At the r²SCAN level, La5B4N9 (Pbcm) (at 600 K) shows a lattice thermal conductivity within one 100 nm grain (a) of 1.0 W/(m K), a lattice thermal conductivity within one 100 nm grain (b) of 1.1 W/(m K) and a lattice thermal conductivity within one 100 nm grain (c) of 1.2 W/(m K).

According to r²SCAN+rVV10, Ba2SSe (No. 59) (at a temperature of 300 K) has a lattice thermal conductivity of 5.3 W/(m K), an isotopically pure lattice thermal conductivity of 5.4 W/(m K), a lattice thermal conductivity in 100 nm grains of 3.2 W/(m K), a lattice thermal diffusivity of 4.6 mm²/s, an isochoric heat capacity of 1.17 MJ/(m³ K) and a heat capacity weighted anharmonic linewidth percent of frequency of 1.8.

At the r²SCAN+rVV10 level, MgAsS3 (C2/m) (at 300 K) shows a cubic forces at classical thermal displacements percent of harmonic of 17, a four phonon percent of heat carrying phonons scattering of 5 and a tunnelling percent of conductivity of 3.

According to HSE06, an O vacancy defect in α-Mg2O7V2 (Wyckoff position 4e at (0.25, 0.14, 0.68)) (remark: further charges may be stable) has a transition level above valence band (+2/+1) of 2.34 eV and a transition level below conduction band (+2/+1) of 2.44 eV.

According to HSE06, Ce2CuKS4 (No. 63) has a calculated band gap of 2.05 eV.

At the r²SCAN+rVV10 level, the 121Sb Mössbauer effect in SbSe2 (No. 166) shows a mean isomer shift against InSb of -3.86 mm/s.

At the r²SCAN level, BaCrS3 (Immm) shows a net moment of 0.00 μB/atom.

At the HSE06 level, BNH2Br2 (Cmc21) shows a calculated band gap of 6.08 eV.

At the r²SCAN+U level, CrO8Ta2Zn2 (No. 2) shows an elastic constant (C24) of -15.5 GPa, an elastic constant (C25) of 4.9 GPa, an elastic constant (C26) of 10.7 GPa, an elastic constant (C34) of -14.3 GPa, an elastic constant (C35) of 13.3 GPa and an elastic constant (C36) of 6.5 GPa.

According to r²SCAN, TiTaNbRu3 (P4mm) has a resistivity times mean free path, ρλ (along c) of 9.094 10⁻¹⁶ Ω m².

According to r²SCAN, Zr2ZnAs (P21/m) has a net moment of 0.00 μB/atom.

At the r²SCAN level, AsC2Ta4Zn (No. 187) shows an electrons per atom (filled shells, As 4s) of 1.5, a band centre from the Fermi level (filled shells, As 4s) of -12.51 eV, an electrons per atom (filled shells, As 4p) of 3.6 and a band centre from the Fermi level (filled shells, As 4p) of -4.61 eV.

According to r²SCAN, MgNi16Sr2 (No. 160) has an energy of formation of 0.00 eV/atom.

At the derived from HSE06, and from the study of doping limits (r²SCAN+rVV10, against HSE06's band edges) level, As2OSr4 (No. 139) shows a span between the two doping limits of 2.51 eV.

According to r²SCAN+rVV10, C20H32Cl9In3P4 (No. 1) has an energy above hull of 64 meV/atom, a cohesive energy of 4.22 eV/atom and a density of 1.89 g/cm³.

According to r²SCAN, Y6PdAg5 (Cmmm) has a bulk modulus of 76 GPa.

According to PET-OMat-S (machine-learned potential), CoSb2-type IrN2 has a lowest optical phonon at the zone centre (negative if imaginary) of 173.5 cm⁻¹.

According to HSE06 + spin-orbit coupling, CB electrons in MoP2 (No. 36) has a highest power factor over relaxation time (300 K) of 0.79 ×10¹⁰ W/(m K² s), a highest power factor over relaxation time (600 K) of 2.3 ×10¹⁰ W/(m K² s) and a highest power factor over relaxation time (900 K) of 4.4 ×10¹⁰ W/(m K² s).

At the SevenNet-0 (machine-learned potential) level, AgF2Na (No. 51) shows an energy of formation of -1.79 eV/atom.

At the r²SCAN+rVV10 level, a W(110)/Hf-terminated HfB2(0001) stack shows a work of separation of 5.23 J/m², a work of adhesion (at most twice the metal's surface energy) of 5.23 J/m², a contact angle of 70 degrees and a spacing of 2.54 Å.

At the the study of adsorption in HSE06+D4 (starting from r²SCAN's structures) level, a (01-12)-oriented C4NTi8 surface (No. 166) shows an adsorption energy of O by HSE06+D4 of -3.88 eV.

At the PET-MAD-S 1.6 (machine-learned potential) level, Cd2O8Zr3 (No. 12) (-0.8% uniaxial deformation along [001]) shows a volume of 14.1 Å³/atom.

According to r²SCAN+rVV10, Hf5Al3N(10-10) on ZrOS(110) (remark: this method failed a lab check: work of separation) has a work of separation of 1.92 J/m².

At the r²SCAN level, Sc5Pd2Ga5 (Immm) shows a permittivity at 633 nm (ε1) of 1.1 and a permittivity at 633 nm (ε2) of 21.